crystal  space group  functional  result
Sc$_{3}$Y$_{3}$AsSe$_{5}$  Cm  r2SCAN  conventional cell volume (Z = 2) 536.5 Å³
Co$_{6}$NbTa  P4/mmm  LDA  cell volume 89.72 Å³; number of atoms in the cell 8
TiN  -  PBEsol  cell volume V 74.33 Å³; number of atoms in the cell 8
V$_{2}$Ca$_{3}$O$_{8}$  C2/m  PBEsol  cell volume (26 atoms) 333.0 Å³
Ti$_{3}$ZrSi$_{4}$  Pmm2  PBE  unit cell volume 126.8 Å³; number of formula units Z 1; volume per atom 15.85 Å³
AlAu$_{2}$Ba$_{6}$  Fmmm  r2SCAN+rVV10  unit-cell volume 1512 Å³; number of atoms in the cell 36
CI$_{3}$F$_{3}$Ge  C2/m  r2SCAN+D3(BJ)  unit cell volume (Z = 4) 969.9 Å³; volume per atom 30.31 Å³
MgF$_{2}$  P$\bar{3}$1m  r2SCAN  volume of the unit cell 96.03 Å³; number of atoms in the cell 9; volume per atom 10.67 Å³
Ga$_{3}$Zr$_{5}$Ac  Immm  r2SCAN  volume of the conventional unit cell 819.7 Å³; number of atoms in the cell 36
TiVAl2  I4/mmm  r2SCAN+D3(BJ)-ATM  conventional cell volume (Z = 2) 118.7 Å³
BaNi$_{2}$AsBi  I4mm  PBEsol  volume of the conventional unit cell (Z = 2) 216.7 Å³; volume per atom 21.67 Å³
Sr2La2MgMnO8  Pmm2  r2SCAN  unit-cell volume (28 atoms) 370.4 Å³
Cd$_{2}$La  Fd$\bar{3}$m  OFR2  unit cell volume 602.2 Å³; number of atoms in the cell 24
CaSr$_{2}$Ba$_{3}$O$_{6}$  C2  MACE-MPA-0+D3(BJ) (machine-learned potential)  cell volume V (24 atoms) 447.2 Å³
Ti2GaN  P63/mmc  PBEsol  conventional cell volume (Z = 2) 101.4 Å³
AuRhV  I4mm  N12  cell volume V (6 atoms) 88.65 Å³; volume per atom 14.77 Å³